Calculated properties

## monoclinic BaAsSe2 (C2, #5)
r²SCAN+rVV10 results
dNN(As–Se): 2.38 angstrom
dNN(Ba–Se): 3.22 angstrom

## AlGa3S6 (P1)
DFT-PBEsol results
remark: doubtful
directionally averaged hole effective mass (harmonic mean): 0.786 mₑ